At the r2SCAN level, MgZr3Co4 (R-3m) shows a per-atom electron population of the occupied Zr(4d) states of 3.3, a centroid of the occupied Zr 4d PDOS (EF = 0) of -2.27 eV, a per-atom electron population of the occupied Co(3d) states of 7.9 and a centroid of the occupied Co 3d PDOS (EF = 0) of -1.94 eV.

At the r²SCAN+rVV10 level, FrCuPaS3 (Cmcm) shows a per-atom electron population of the occupied Cu(3d) states of 9.7, a Cu 3d-band center vs. VBM (occupied states) of -3.04 eV, a per-atom electron population of the occupied Pa(6d) states of 2.5, a per-atom electron population of the occupied Pa(5f) states of 1.9, a Pa 5f-band center vs. VBM (occupied states) of -1.28 eV and a per-atom electron population of the occupied S(3p) states of 4.7.

At the r2SCAN level, ZnK4O3 (P-1) shows a per-atom electron population of the occupied K(3p) states of 6.0, a K 3p-band center vs. VBM (occupied states) of -13.23 eV, a per-atom electron population of the occupied Zn(3d) states of 9.9, a Zn 3d-band center vs. VBM (occupied states) of -5.07 eV, a per-atom electron population of the occupied O(2p) states of 5.3 and an O 2p-band center vs. VBM (occupied states) of -1.06 eV.

At the r2SCAN level, Ir7Sc (Fm-3m) shows a per-atom electron population of the occupied Sc(3d) states of 2.0, a centroid of the occupied Sc 3d PDOS (EF = 0) of -3.39 eV, a per-atom electron population of the occupied Ir(5d) states of 7.9 and a centroid of the occupied Ir 5d PDOS (EF = 0) of -3.58 eV.

According to r2SCAN, Y2CoGa (Amm2) has a per-atom electron population of the occupied Y(4d) states of 2.1, a centroid of the occupied Y 4d PDOS (EF = 0) of -1.59 eV, a per-atom electron population of the occupied Co(3d) states of 7.8, a centroid of the occupied Co 3d PDOS (EF = 0) of -1.96 eV, a per-atom electron population of the occupied Ga(4s) states of 1.2 and a centroid of the occupied Ga 4s PDOS (EF = 0) of -6.50 eV.

At the r2SCAN level, YBa3B9O18 (P63/m) shows a per-atom electron population of the occupied Ba(5p) states of 5.9, a Ba 5p-band center vs. VBM (occupied states) of -9.99 eV, a per-atom electron population of the occupied Y(4d) states of 1.1, an Y 4d-band center vs. VBM (occupied states) of -2.64 eV, a per-atom electron population of the occupied B(2p) states of 1.1 and a B 2p-band center vs. VBM (occupied states) of -4.79 eV.

According to r2SCAN, ScMg3Cu8 (R3m) has a per-atom electron population of the occupied Sc(3d) states of 2.1, a centroid of the occupied Sc 3d PDOS (EF = 0) of -2.13 eV, a per-atom electron population of the occupied Cu(3d) states of 9.8 and a centroid of the occupied Cu 3d PDOS (EF = 0) of -3.21 eV.

At the r2SCAN level, Ra2LuTaO6 (Fm-3m) shows a per-atom electron population of the occupied O(2p) states of 5.1 and an O 2p-band center vs. VBM (occupied states) of -1.73 eV.

At the r²SCAN+rVV10 level, C4H5N3O5 (P-1) shows a per-atom electron population of the occupied N(2p) states of 3.0 and a N 2p-band center vs. VBM (occupied states) of -5.31 eV.

At the r²SCAN+rVV10 level, OsCsCl6 (R-3m) shows a per-atom electron population of the occupied Cs(5p) states of 6.0, a Cs 5p-band center vs. VBM (occupied states) of -6.28 eV, a per-atom electron population of the occupied Os(5d) states of 5.7, an Os 5d-band center vs. VBM (occupied states) of -3.60 eV, a per-atom electron population of the occupied Cl(3p) states of 5.4 and a Cl 3p-band center vs. VBM (occupied states) of -1.95 eV.

According to r²SCAN+rVV10, C12H16N6Zn (Fddd) has a per-atom electron population of the occupied H(1s) states of 0.6 and a H 1s-band center vs. VBM (occupied states) of -5.78 eV.

According to r²SCAN+rVV10, Sr3Ag2Bi3 (Cmcm) has a per-atom electron population of the occupied Ag(4d) states of 9.9, a centroid of the occupied Ag 4d PDOS (EF = 0) of -4.97 eV, a per-atom electron population of the occupied Bi(6s) states of 1.8, a centroid of the occupied Bi 6s PDOS (EF = 0) of -10.87 eV, a per-atom electron population of the occupied Bi(6p) states of 4.4 and a centroid of the occupied Bi 6p PDOS (EF = 0) of -2.18 eV.